With mBEEF, we obtain for ZnFeLa2O6 (space group R-3, #148) (remark: other calculations of this phase find no net moment) a magnetic moment of 2.0 μB/formula unit.
Calculations on Tl2RbSbF6 (space group P1, #1) with r2SCAN+rVV10 yield a magnetic moment of 0.00 μB/formula unit.
Calculations on Rb3BiS4 (space group R3c) with r2SCAN meta-GGA yield a magnetic moment of 0.00 μB/formula unit.
With vdW-DF2, we obtain for B2 IrSc a magnetic moment of 0.00 μB/formula unit.
With r2SCAN meta-GGA, we obtain for AlNiTa (space group Amm2, #38) (remark: the magnetic order is undecided) a magnetic moment of 0.00 μB/formula unit.
Calculations on SnAlAuTe4 (space group Imma, #74) with HSE06+D3 yield a magnetic moment of 0.00 μB/formula unit.
Calculations on GaPu (space group P4/mmm, #123) with r2SCAN+SOC (remark: not the ground state) yield a magnetic moment of 5.31 μB/formula unit.
With revTPSS, we obtain for Mn2Al3Si3O11(OH)3 (space group P21/m) (remark: in its own antiferromagnetic order) a magnetic moment of 0.00 μB/formula unit.
Calculations on Zn6TiSc2 (space group P6/mmm, #191) with optB88-vdW yield a magnetic moment of 0.77 μB/formula unit.
With DFT (PBEsol), we obtain for CrMnTe2 (space group P-3m1) a magnetic moment of 7.12 μB/formula unit.
With r2SCAN+rVV10, we obtain for GaIn2Os (space group P4_2/mnm, #136) a magnetic moment of 0.00 μB/formula unit.
Calculations on Hg2Ba3Sb4 (space group C2/m, #12) with r2SCAN+rVV10 yield a magnetic moment of 0.00 μB/formula unit.
Calculations on Fe2Cu4Y2Sr4O15 (space group Fmmm, #69) with r2SCAN+U yield a magnetic moment of 0.00 μB/formula unit.
Calculations on Hf5Pb2B8 (space group P-6m2) with r2SCAN meta-GGA yield a magnetic moment of 0.00 μB/formula unit.
Calculations on Heusler AlTiNi2 with BEEF-vdW yield a magnetic moment of 0.00 μB/formula unit.
Calculations on V6Ga2Si3 (space group Ibam) with DFT (PBE) yield a magnetic moment of 0.00 μB/formula unit.
With PBEsol+SOC, we obtain for Al2GaFe3 (space group P4/mmm, #123) (remark: other calculations of this phase find no net moment) a magnetic moment of 2.05 μB/formula unit.
With MS-B86bl, we obtain for MoFe3 (space group Pm-3n, #223) (remark: doubtful) a magnetic moment of 5.73 μB/formula unit.
With r2SCAN meta-GGA, we obtain for Cr2FeNi3 (space group P4/mmm) (remark: another spin order may be lower) a magnetic moment of 4.70 μB/formula unit.
Calculations on chalcopyrite TlCuS2 (space group I-42d) with r2SCAN+rVV10 yield a magnetic moment of 0.00 μB/formula unit.
Calculations on Ca2FeAlO5 (space group Ima2) with r2SCAN+U yield a magnetic moment of 0.00 μB/formula unit.
With r2SCAN+rVV10, we obtain for Ni2TlS2 (space group I4/mmm, #139) a magnetic moment of 0.00 μB/formula unit.
With r2SCAN-L, we obtain for Pt2Pu2Ge (space group P4/mbm, #127) (remark: not the ground state) a magnetic moment of 9.90 μB/formula unit.
Calculations on VO (space group Amm2) with r2SCAN+U+rVV10 yield a magnetic moment of 0.00 μB/formula unit.